First-principles data

compound; space group; functional; result
C16H28Cl2N4PdS2; P-1; r²SCAN+SOC; "valence spin splitting 0.00 meV; valence spin splitting coefficient α 0.00 eV Å; conduction spin splitting 0.00 meV; conduction spin splitting coefficient α 0.00 eV Å"
SrCa₄O₅ (strontium calcium oxide); C2/m, No. 12; r²SCAN+SOC; "valence spin splitting 0.00 meV; valence spin splitting coefficient α 0.00 eV Å; conduction spin splitting 0.00 meV; conduction spin splitting coefficient α 0.00 eV Å"
Rb₄OBr₂; I4/mmm, No. 139; r²SCAN+SOC; "valence spin splitting 0.00 meV; valence spin splitting coefficient α 0.00 eV Å; conduction spin splitting 0.00 meV; conduction spin splitting coefficient α 0.00 eV Å"
CaMgBe₂H₈ (calcium magnesium beryllium hydride); P-3, No. 147; r²SCAN+SOC; "valence spin splitting 0.00 meV; valence spin splitting coefficient α 0.00 eV Å; conduction spin splitting 0.00 meV; conduction spin splitting coefficient α 0.00 eV Å"
LaCuSnSe₂S; Cmcm, No. 63; r²SCAN+SOC; "valence spin splitting 0.00 meV; valence spin splitting coefficient α 0.00 eV Å; conduction spin splitting 0.00 meV; conduction spin splitting coefficient α 0.00 eV Å"
KPaTiO₅ (potassium protactinium titanium oxide); C2/c, No. 15; r²SCAN+SOC; "valence spin splitting 0.00 meV; valence spin splitting coefficient α 0.00 eV Å; conduction spin splitting 0.00 meV; conduction spin splitting coefficient α 0.00 eV Å"
Ra₂LuAsO₆; Fm-3m, No. 225; r²SCAN+SOC; "valence spin splitting 0.00 meV; valence spin splitting coefficient α 0.00 eV Å; conduction spin splitting 0.00 meV; conduction spin splitting coefficient α 0.00 eV Å"
Zr₇O₁₁N₂; P1, No. 1; r²SCAN+SOC; "valence spin splitting 0.00 meV; conduction spin splitting 0.00 meV"
Sr₃AlSbO₇; I4mm, No. 107; r²SCAN+SOC; "valence spin splitting 0.00 meV; conduction spin splitting 0.00 meV"
Na₅GaGe₂ (sodium gallium germanide); P2₁/m, No. 11; r²SCAN+SOC; "valence spin splitting 0.00 meV; valence spin splitting coefficient α 0.00 eV Å; conduction spin splitting 0.00 meV; conduction spin splitting coefficient α 0.00 eV Å"
Sr₂SbCl; I4₁/amd, No. 141; r²SCAN+SOC; "valence spin splitting 0.00 meV; valence spin splitting coefficient α 0.00 eV Å; conduction spin splitting 0.00 meV; conduction spin splitting coefficient α 0.00 eV Å"
Rb₂TeF₆; I4/m, No. 87; r²SCAN+SOC; "valence spin splitting 0.00 meV; valence spin splitting coefficient α 0.00 eV Å; conduction spin splitting 0.00 meV; conduction spin splitting coefficient α 0.00 eV Å"
palladium(II) metaarsenate; Pmna, No. 53; r²SCAN+SOC; "valence spin splitting 0.00 meV; valence spin splitting coefficient α 0.00 eV Å; conduction spin splitting 0.00 meV; conduction spin splitting coefficient α 0.00 eV Å"
C₁₄H₁₀ClN₃O₄; P-1, No. 2; r²SCAN+SOC; "valence spin splitting 0.00 meV; valence spin splitting coefficient α 0.00 eV Å; conduction spin splitting 0.00 meV; conduction spin splitting coefficient α 0.00 eV Å"
Ba₂ScInSe₅ (barium scandium indium selenide); Cmc2₁, No. 36; r²SCAN+SOC; "valence spin splitting 0.00 meV; valence spin splitting coefficient α 0.18 eV Å; conduction spin splitting 0.00 meV; conduction spin splitting coefficient α 0.13 eV Å"
BST 50/50; P4/mmm, No. 123; r²SCAN+SOC; "valence spin splitting 0.00 meV; valence spin splitting coefficient α 0.00 eV Å; conduction spin splitting 0.00 meV; conduction spin splitting coefficient α 0.00 eV Å"